{"compound": "CeAg2NaCl8", "space_group": "P2/m", "method": "r²SCAN+rVV10", "Vzz(Na) [×10²¹ V/m²]": -0.195, "ηQ(Na)": 0.42, "magnitude of CQ(Na) [MHz]": 0.490, "highest pure quadrupole resonance frequency of sodium [MHz]": 0.252, "Vzz(Ag) [×10²¹ V/m²]": -2.86, "ηQ(Ag)": 0.55}
{"compound": "ordered LiGa0.5Al0.5O2", "space_group": "Pmn2_1", "method": "rSCAN", "E_form [eV atom⁻¹]": -2.63}
{"compound": "FeV2O6", "space_group": "P21/c", "method": "r²SCAN+U", "remark": "the magnetic order is undecided", "maximum local magnetic moment [μB]": 3.45, "magnetic polarization J [T]": 0.00, "FM stabilisation energy against the most favourable competing order [meV per magnetic atom]": 0.0}
{"compound": "crystalline Ti3AlN4 electrode on a-HfSiO4, with 7 interfacial O atoms per nm²", "method": "DFT (r2SCAN)", "remark": "a learned potential made the glass; this method failed its lab check", "WF_eff [eV]": 5.642}
{"compound": "Na3TlO2", "space_group": "Pnma", "method": "DFT (r2SCAN)", "rms displacement of Na along the a axis at 298 K [Å]": 0.118, "b-axis RMS displacement of Na at 298 K [Å]": 0.120, "u_rms of Na along c at 298 K [Å]": 0.123, "rms displacement of Tl along the a axis at 298 K [Å]": 0.099, "b-axis RMS displacement of Tl at 298 K [Å]": 0.099, "u_rms of Tl along c at 298 K [Å]": 0.089}
{"compound": "tellurium trioxide", "space_group": "Pnma", "method": "DFT (r2SCAN)", "electron Fröhlich coupling constant": 1.64, "Eb (electron polaron) [meV]": 117, "polaron effective mass m*p (electron) [m0]": 0.87, "mean longitudinal optical phonon energy [meV]": 70}
{"compound": "CaSi2B2O8", "space_group": "P-1", "system": "(1-10) surface, ending in 2 B over CaO4, from the bulk band edges", "method": "hybrid DFT (HSE06)", "surface IP [eV]": 7.20}
{"compound": "amorphous As49Se51", "method": "r²SCAN+D3", "remark": "a learned potential made the glass", "per-atom formation energy [eV atom⁻¹]": -0.006}
{"compound": "SbP3O9", "space_group": "Cc", "system": "holes", "method": "HSE06 + SOC", "remark": "The holes are so heavy that they may hop rather than move in bands, which the calculation assumes", "maximum S²σ/τ at 300 K [×10¹⁰ W/(m K² s)]": 5.6, "maximum S²σ/τ at 600 K [×10¹⁰ W/(m K² s)]": 5.0, "maximum S²σ/τ at 900 K [×10¹⁰ W/(m K² s)]": 4.0}
{"compound": "BaNaP", "space_group": "P-62m", "method": "DFT (r2SCAN)", "remark": "signs depend on the cell's orientation", "SHG coefficient d11 [pm/V]": 38.4}
{"compound": "CaF2", "space_group": "Fm-3m", "system": "P migration by the interstitial mechanism, fluorite-type, charge +5", "method": "DFT (r2SCAN)", "remark": "7 of the search's elastic bands or relaxations gave no result, which could hide a lower path; In r2SCAN a form with the displaced host atom further from the guest, or the host further rearranged, lies up to 0.1 eV below the lowest compact form; In r2SCAN the search met a form with two or more host atoms on other elements' sites, 2.6 eV under the path's top", "3D migration barrier [eV]": 2.88}
{"compound": "Hg2MgS3", "space_group": "Cmc2_1", "system": "holes", "method": "HSE06 + SOC", "maximum S²σ/τ at 300 K [×10¹⁰ W/(m K² s)]": 10, "maximum S²σ/τ at 600 K [×10¹⁰ W/(m K² s)]": 30, "maximum S²σ/τ at 900 K [×10¹⁰ W/(m K² s)]": 48}
{"compound": "CoLiRb2Cl6", "space_group": "P-3m1", "system": "neutral vacant Cl site, calculated in a cell of 30 atoms", "method": "r²SCAN+rVV10", "remark": "doubtful", "calculated largest spacing between adjacent energy levels near the Fermi level [eV]": 0.430}
{"compound": "Ir4Sc3Y", "space_group": "P4/mmm", "method": "DFT (r2SCAN)", "reflectance dip wavelength [nm]": 420, "reflectance at the dip [%]": 30}
{"compound": "Sr3PoSe2", "space_group": "P-3m1", "method": "r²SCAN shifted to the HSE06 gap + SOC", "calculated absorption onset relative to the band gap [eV]": 0.83, "photon energy at which the direct absorption coefficient reaches 10 μm⁻¹ [eV]": 3.15, "α_direct at λ = 589 nm [per μm]": 0.00, "ideal solar cell efficiency η (thickness L = 0.5 μm, direct absorption) [%]": 10.0}
{"compound": "strontium metasilicate", "space_group": "Pm-3m", "system": "H interstitial, growth conditions most conducive to defect formation", "method": "r²SCAN with HSE06 band edges", "remark": "further charges may be stable", "defect formation energy of the +1 charge state for EF at the valence band edge [eV]": -0.46, "defect formation energy of the -1 charge state for EF at the valence band edge [eV]": 7.94}
{"compound": "AuNbHf", "space_group": "P4/nmm", "system": "(100) surface plane, d_slab = 8.5 Å", "method": "hybrid DFT (HSE06)", "remark": "doubtful: the average over energy may be far from the value at the Fermi level itself, and can even change the other way", "DOS near EF (about ±0.2 eV) [states/eV per atom]": 0.541}
{"compound": "ordered InP0.25As0.5Sb0.25", "space_group": "P-42m", "method": "DFT (PBEsol)", "lowest ω_opt(Γ) (< 0 if imaginary) [cm^-1]": 45.98, "lattice thermal conductivity at 300 K, averaged over x, y and z [W/m-K]": 13.82, "lattice thermal conductivity perpendicular to the c axis at 300 K [W/m-K]": 13.47, "direction-averaged lattice contribution to the thermal conductivity at 300 K with every element isotopically pure [W/m-K]": 13.85}
{"compound": "cubic FeSi(100)/tetragonal Bi2OS2(001) heterostructure", "method": "r²SCAN+rVV10 with HSE06 band edges", "valence band step from Bi2OS2 to FeSi [eV]": 0.528, "conduction band step from Bi2OS2 to FeSi [eV]": 1.04}
{"compound": "Cu2C2N3H2Cl2", "space_group": "Imma", "method": "DFT (r2SCAN)", "Re(ε) at 633 nm": 3.3, "ε″(633 nm)": 0.07}
{"compound": "BaPtZnSn2", "space_group": "P4/nmm", "system": "(112) surface, ending in Pt over Sn", "method": "DFT (r2SCAN)", "specific surface energy [J/m^2]": 0.75}
{"compound": "Sc3As2S", "space_group": "Immm", "system": "20 GPa", "method": "DFT (LDA)", "lowest ω_opt(Γ) (< 0 if imaginary) [cm^-1]": 112.5}
{"compound": "aluminum monoselenide", "space_group": "P6_3mc", "method": "M11-L", "calculated E_gap [eV]": 1.98}
{"compound": "ZnPd2Fe", "system": "(110) film, thickness ~8 Å, Ga replacing the outermost Zn atoms", "method": "vdW-DF-cx", "maximum site-projected spin moment [μB]": 3.217}
{"compound": "RhLa2", "space_group": "R-3m", "method": "DFT (PBEsol)", "remark": "doubtful: it relaxed to a cell whose proportions differ from the given one's by over 8%", "θD from elastic constants [K]": 145.2}
{"compound": "actinium chloride", "space_group": "P6_3/m", "system": "(12-30) surface plane, outermost layer Cl, subsurface Cl, Ac and 2 Cl", "method": "r²SCAN+rVV10", "specific surface energy [J/m^2]": 0.34}
{"compound": "NbRh3Ba4O12", "space_group": "R-3m", "method": "DFT (r2SCAN)", "Vzz(Nb) [×10²¹ V/m²]": 2.22, "ηQ(Nb)": 0.00, "magnitude of CQ(Nb) [MHz]": 17.2, "highest pure quadrupole resonance frequency of niobium [MHz]": 2.87}
{"compound": "In8AgLa2", "space_group": "P4/mmm", "method": "DFT (r2SCAN)", "bulk elastic modulus [GPa]": 56}
{"compound": "Pm-3m K3AuO(110) on R-3c AlF3(01-12)", "method": "r²SCAN+rVV10 with HSE06 band edges", "valence band step from AlF3 to K3AuO [eV]": 9.29, "conduction band step from AlF3 to K3AuO [eV]": -0.05}
{"compound": "lithium manganate(V)", "space_group": "Pmn2_1", "system": "temperature: 600 K", "method": "r²SCAN+U", "intragranular κ_lat along the a axis (grain size 100 nm) [W/m-K]": 5.5, "κL ∥ b (within one 100 nm grain) [W/m-K]": 4.2, "lattice thermal conductivity along the c axis within a single 100 nm grain [W/m-K]": 6.7}
{"compound": "In5Pd3Ca", "space_group": "Cmcm", "method": "DFT (r2SCAN)", "density of states at the Fermi level [per eV per atom]": 0.35}
{"compound": "Sc4SiSeS2", "space_group": "P2/m", "method": "DFT (r2SCAN)", "elastic constant C44 [GPa]": 74.8, "elastic constant C55 [GPa]": 73.9, "elastic constant C66 [GPa]": 62.8, "elastic constant C15 [GPa]": -17.9, "elastic constant C25 [GPa]": 18.5, "elastic constant C35 [GPa]": 2.7}